DFT results

At the r2SCAN meta-GGA level, ordered Hg₀.₅Zn₀.₅Se₀.₇₅Te₀.₂₅ [#8] shows a unit cell volume (16 atoms) of 438.4 Å³. At the r2SCAN meta-GGA level, LaPt₂CuZn [#119] shows a unit cell volume of 189.4 Å³ and a number of formula units Z of 2. At the MS-B86bl level, YAu2Mg2 [I4/mmm] shows a unit cell volume (Z = 2) of 215.7 Å³. At the r2SCANh level, LiSb₃O₄Cl₂ [#38] shows a unit cell volume of 327.8 Å³ and a number of formula units Z of 2. At the Stillinger-Weber (force field) level, Cd4S3Te [Cm] shows a unit-cell volume of 430.9 Å³ and a number of formula units Z of 2. According to MACE-MPA-0 (machine-learned potential), BaPtGe₃ [#107] has a conventional cell volume (10 atoms) of 222.3 Å³. According to r2SCAN meta-GGA, TlV₃O₈ [#7] has a volume of the unit cell (Z = 2) of 435.8 Å³ and a volume per atom of 18.16 Å³. According to DFT (PBEsol), GaSb has a unit-cell volume of 228.4 Å³ and a number of atoms in the cell of 8. At the SCAN+rVV10 level, Ba₃ZnCdSb₄ [#8] shows a unit-cell volume of 608.8 Å³ and a number of formula units Z of 2. At the PET-OMat-S (machine-learned potential) level, cubic perovskite SrFeO₃ [#221] shows a volume of the unit cell (Z = 1) of 59.46 Å³. At the r2SCAN meta-GGA level, CaV2O6·4H2O [P-1] shows a volume of the unit cell of 417.1 Å³ and a number of atoms in the cell of 42. According to DFT (PBEsol), V2Rh2In [I4/mmm] has a conventional cell volume of 145.1 Å³ and a number of formula units Z of 2. According to DFT (PBEsol), IrNi₃Cu₃ [#107] has a cell volume V of 160.4 Å³ and a number of atoms in the cell of 14. At the r2SCAN meta-GGA level, Fe3Rh [Fm-3m] shows a conventional cell volume of 201.4 Å³, a number of atoms in the cell of 16 and a volume per atom of 12.59 Å³. According to r2SCAN+rVV10, Ba₃BiN [#160] has a conventional cell volume (hexagonal axes) of 502.0 Å³, a number of formula units Z of 3 and a volume per atom of 33.47 Å³. According to MACE-MPA-0 (machine-learned potential), Au [Fm-3m] has a cell volume V (4 atoms) of 72.33 Å³ and a volume per atom of 18.08 Å³. According to r2SCAN+rVV10, C₄H₁₂Cl₂CoN₂₀ [#104] has a cell volume V of 746.5 Å³, a number of atoms in the cell of 78 and a volume per atom of 9.570 Å³. According to r2SCAN meta-GGA, ordered In₀.₅Al₀.₅F₂ [#140] has a volume of the conventional unit cell (24 atoms) of 328.3 Å³. At the MACE-MPA-0+D3(BJ) (machine-learned potential) level, Pb4Zn2N2AsP [Pm] (remark: doubtful: it relaxed to a cell whose proportions differ from the given one's by over 8%) shows a unit-cell volume (Z = 1) of 223.6 Å³. At the r2SCAN+rVV10 level, CaHgF₄ [#123] shows a cell volume V (6 atoms) of 82.08 Å³. At the DFT (PBEsol) level, BaEr2CoO5 [Immm] shows a volume of the conventional unit cell of 235.1 Å³ and a number of formula units Z of 2. At the PET-MAD-S 1.6 (machine-learned potential) level, NiAs-type TiAs [#194] shows a cell volume V of 70.78 Å³ and a number of atoms in the cell of 4. At the r2SCAN meta-GGA level, YIr₃B₂ [#191] shows a cell volume (Z = 1) of 80.28 Å³. According to HSE06 hybrid DFT, FePt [#129] (remark: doubtful: it relaxed to a cell whose proportions differ from the given one's by over 8%) has a cell volume V of 56.36 Å³ and a number of atoms in the cell of 4. At the r2SCAN meta-GGA level, YAlO₃ [#185] shows a unit cell volume (Z = 6) of 350.1 Å³. At the DFT (PBE) level, Ba₃UAs₄ [#217] shows a volume of the conventional unit cell (Z = 2) of 512.8 Å³. According to r2SCAN meta-GGA, RhPtZnSn [#47] has a volume of the unit cell (Z = 1) of 62.18 Å³. At the DFT (PBEsol) level, Sc4Pd4SnPb [P4/m] shows a cell volume of 187.6 Å³ and a number of atoms in the cell of 10. At the r2SCAN meta-GGA level, Sr2ZnH6 [P-3m1] shows a conventional cell volume of 102.8 Å³ and a number of atoms in the cell of 9. At the RPBE level, YAB (YAl3(BO3)4) [R32] shows a unit-cell volume (hexagonal axes, 60 atoms) of 568.8 Å³. At the r2SCAN meta-GGA level, Lu₂Ti₂O₇ [#4] shows a conventional cell volume of 498.1 Å³ and a number of atoms in the cell of 44. According to DFT-LDA, B20 NiSi [P213] has a cell volume of 86.85 Å³ and a number of atoms in the cell of 8.